First-principles data

We ran DFT-r2SCAN on Cu3N in Pm-3m and found that its volume of the unit cell (Z = 1) is 54.63 Å³.

We ran DFT-r2SCAN on La2YAlN in P4/mmm and found that its unit cell volume (5 atoms) is 124.9 Å³.

We ran DFT-r2SCAN on Y₅Si₃B in P6₃/mcm, no. 193 and found that its volume of the unit cell (18 atoms) is 405.0 Å³ and its volume per atom is 22.50 Å³.

When BaRb₆Cl₈ in Fm3̄m, no. 225 is calculated with r²SCAN+rVV10, the unit cell volume (60 atoms) is 2269 Å³.

We ran MACE-MPA-0 (machine-learned potential) on Ti2MnFeIr2Al2 in P-4m2 and found that its conventional cell volume is 109.6 Å³ and its number of formula units Z is 1.

We ran r²SCAN+rVV10 on MgAg₂SiTe₄ in I4̄2m, no. 121 and found that its cell volume V is 493.1 Å³, its number of formula units Z is 2 and its volume per atom is 30.82 Å³.

When ordered Sr₀.₅Ca₀.₅Hf₀.₅Ti₀.₅O₃ in F4̄3m, no. 216 is calculated with DFT-PBE, the cell volume (40 atoms) is 521.9 Å³.

We ran Stillinger-Weber (force field) on ordered ZnSe₀.₅Te₀.₂₅S₀.₂₅ in Pmm2, no. 25 and found that its volume of the conventional unit cell is 188.5 Å³ and its number of atoms in the cell is 8.

When Nb₃B₂ in P4/mbm, no. 127 is calculated with r²SCAN+rVV10, the conventional cell volume (Z = 2) is 126.3 Å³ and the volume per atom is 12.63 Å³.

When HfZrO4 in I-4m2 is calculated with AM05, the unit cell volume is 169.1 Å³, the number of atoms in the cell is 12 and the volume per atom is 14.09 Å³.

When CsMgF3 in Pm-3m is calculated with DFT-HSE06, the volume of the unit cell is 74.65 Å³, the number of formula units Z is 1 and the volume per atom is 14.93 Å³.

We ran BEEF-vdW on NaB3O5 in P21/c and found that its unit cell volume (108 atoms) is 1243 Å³.